Calculated properties

NaLiBa<sub>2</sub>Cl<sub>6</sub> [P2<sub>1</sub>/c, monoclinic] / r2SCAN+rVV10 shifted to the HSE06 gap / principal refractive index at 589 nm (3° from a): 1.75 / refractive index at 589 nm approximately along c*: 1.75 / index of refraction along b at a wavelength of 589 nm: 1.76
chalcopyrite AgAlS<sub>2</sub> / r²SCAN / thermal pressure coefficient along the a axis at 300 K: 1.6 MPa/K / b-axis thermal pressure coefficient at 300 K: 1.6 MPa/K / temperature derivative of thermal pressure in the c direction at 300 K: 1.1 MPa/K
Pb3Zn3(TeO6)(PO4)2 [P321] / r²SCAN / ΔE<sub>hull</sub>: 0.0 meV atom⁻¹ / cohesive energy E<sub>c</sub>: 4.51 eV/atom / ρ: 6.44 g/cc / formation energy with SOC: -1.785 eV/atom; vs measured: density = 6.469 g/cm³ (trigonal, X-ray density, X-ray diffraction)
CaZn<sub>3</sub>Fe<sub>8</sub>O<sub>16</sub> [I-42d, tetragonal] / r2SCAN+U / net magnetization: 0.00 μB per atom
AmP<sub>2</sub>O<sub>7</sub> [Pca2<sub>1</sub>, orthorhombic] / r²SCAN / ΔE<sub>hull</sub>: 4 meV atom⁻¹ / cohesive energy E<sub>c</sub>: 5.48 eV/atom / ρ: 4.42 g/cc / formation energy with SOC: -2.622 eV/atom
Ba8Ni6N7 [C2/c], (010) surface, ending in 2 Ba over 2 N, from the bulk band edges / HSE / surface electron affinity: 1.90 eV
Mg<sub>2</sub>Rh<sub>5</sub>Si<sub>2</sub>As [P4/mbm, tetragonal] / HSE / computed band gap: 0.00 eV
In<sub>2</sub>BiSe [I4<sub>1</sub>/amd, tetragonal] / r2SCAN+rVV10 / occupied Bi 6p band center relative to the Fermi level: -2.80 eV / 4p-projected electron count per Se site in the occupied bands: 4.5 / occupied Se 4p band center relative to the Fermi level: -3.34 eV
monoclinic As<sub>2</sub>Se<sub>3</sub>(010) [P2<sub>1</sub>/c, monoclinic] / r2SCAN+rVV10 / surface IP: 5.52 eV
Hf3SiO [Cmcm] / HSE / computed band gap: 0.00 eV
AlSbO<sub>3</sub> [R-3, rhombohedral] / ensemble Monte Carlo (on r2SCAN's valleys corrected by HSE06) (remark: with couplings borrowed from higher states, still rising where the simulation ends) / peak electron drift velocity: 1.088 10⁷ cm/s
MnGa<sub>2</sub>O<sub>4</sub> [I-4, tetragonal], 600 K / r2SCAN+U / cubic anharmonic force as a percentage of the harmonic force at classical thermal displacements: 25 / four-phonon share of heat-carrying phonon scattering in per cent: 16 / coherence contribution to lattice thermal conductivity in percent: 3
Hf<sub>4</sub>GeSb<sub>7</sub> [Pm, monoclinic] / r²SCAN / bulk modulus B: 96 GPa
Li3Fe4CrO8 [C2/m] / r2SCAN+U shifted to the HSE06 gap / computed E<sub>onset</sub> − E<sub>g</sub>: 0.22 eV / direct absorption onset at α = 10 μm⁻¹: 1.43 eV / direct optical absorption coefficient α at λ = 589 nm: 0.043 per μm / ideal solar cell efficiency for a 0.5 μm thick absorber with direct absorption only: 18.2 %
orthorhombic TiSi(001)/cubic SrS(100) contact, lattice match 2 / r2SCAN+rVV10 with HSE06 band edges (remark: this method failed a lab check: a barrier's change between two metals on one substrate) / electron injection barrier: 0.964 eV / hole injection barrier: 2.45 eV
CeSnPN [R-3m, rhombohedral] / r2SCAN+rVV10 / bulk modulus B: 58 GPa